Simulation summary

With r2SCAN with HSE06 band edges, we obtain for Al vacancy in Ca4Al2Si2O11 [C2] (remark: further charges may be stable) an E(2+/+) - E_VBM of 0.47 eV, an E_CBM - E(2+/+) of 6.10 eV, an E(2-/3-) - E_VBM of 2.30 eV and an E_CBM - E(2-/3-) of 4.27 eV.
With DFT (r2SCAN), we obtain for SnHgCu2Te3Se [Cm, no. 8] a ρ of 6.54 g/cm3, an energy above the convex hull of competing phases of 15 meV/atom and an atomization energy per atom of 2.82 eV atom⁻¹.
With hybrid DFT (HSE06), we obtain for SnCrO4 [Cmmm, no. 65] a magnetic moment per atom of 0.33 μB/atom.
Calculations on FeRbH4 [C2/m, no. 12] with DFT (r2SCAN) yield a distance to the convex hull of 72 meV/atom, an atomization energy per atom of 2.49 eV atom⁻¹ and a ρ of 3.21 g/cm3.
With r2SCAN+rVV10 with HSE06 band edges, we obtain for P3_221 SiO2(01-11) on top of Fm-3m PbS(110) a VBM of SiO2 relative to PbS of -3.57 eV.
Calculations on the (001) surface of Ca2Pt7AlP3 [I-4m2] (ending in P over 2 Pt) with DFT (r2SCAN) yield a work function φ of 5.24 eV.
Calculations on the (110) surface of GeSiC [I41md] (5.9 Å film) with mBEEF (remark: doubtful: it includes the strain energy of another functional's geometry) yield an E_surf of 1.82 J/m^2.
Calculations on I vacancy in ScI3 [R-3] (in the growth that favours it most) with r2SCAN+rVV10 with HSE06 band edges yield a formation energy with the Fermi level at midgap of 0.32 eV.
With hybrid DFT (HSE06), we obtain for ZrAsTe [Immm, no. 71] a calculated electronic band gap of 0.00 eV.
Calculations on Zn2LiF5 [C2/c, no. 15] (temperature: 900, bands: hse06, carriers: electrons, doping: 19) with derived from AMSET without the carriers' screening of phonons (r2SCAN's bands fitted to HSE06's, with spin-orbit coupling), and from the phonons' Boltzmann equation (r2SCAN) yield a figure of merit zT at 900 K and optimal electron doping, with κl scaled from its 300 K value of 0.129.
With DFT (r2SCAN), we obtain for Ga5Zn36Ni8 [P-43m, no. 215] a partial DOS of Ni 3d states at EF per eV and Ni atom of 0.14, a partial DOS of Zn 3d states at EF per eV and Zn atom of 0.003, a partial DOS of Ga 4s states at EF per eV and Ga atom of 0.038 and a partial DOS of Ga 4p states at EF per eV and Ga atom of 0.14.
Calculations on RuZr3Sc3Te2 [P-62m, no. 189] with DFT (r2SCAN) yield an interband imaginary permittivity ε″ at 0.5 eV of 59, an interband imaginary permittivity ε″ at 0.75 eV of 49, an interband imaginary permittivity ε″ at 1 eV of 47, an interband imaginary permittivity ε″ at 1.25 eV of 37, an interband imaginary permittivity ε″ at 1.5 eV of 29 and an interband imaginary permittivity ε″ at 2 eV of 19.
Calculations on Al4TiZr [F-43m, no. 216] with DFT (r2SCAN) yield an unscreened plasma energy of the conduction electrons of 1.76 eV, a lowest plasmon energy ħω_pl of 16.54 eV, a solar absorptance at zero transmittance of 42 %, a VLT (10 nm film) of 17 % and a mean imaginary dielectric constant ε₂ due to interband transitions at wavelengths of 800 to 2500 nm of 40.
Calculations on zinc incorporated on the gallium sublattice in Sn3GaLa4 [Pmm2, no. 25] (1 in every 4 substituted) with DFT (r2SCAN) yield an electronic density of states near the Fermi level (within about 0.4 eV) of 0.802 states/eV per atom.
With DFT (r2SCAN), we obtain for BaV2P2 [I4/mmm] a magnetic moment per atom of 0.00 μB/atom.
With DFT-PBEsol, we obtain for half-Heusler PdYSb a minimum optical phonon frequency ω_min at the Γ point (imaginary modes negative) of 150.1 1/cm.